- SrZn5 [F-43m]: r²SCAN volume of the conventional unit cell (24 atoms) 448.0 Å³
- HfZr2Ni4As4 [Pm]: r²SCAN cell volume V 176.2 Å³, number of atoms in the cell 11, volume per atom 16.02 Å³